formula & symmetry & theory & unit cell volume [Å³] & number of formula units Z & volume per atom [Å³] \\
\hline
monoclinic GaIn$_{5}$P$_{4}$Sb$_{2}$ & Cm & MACE-MPA-0 (machine-learned potential) & 682.9 & 2 & 28.46 \\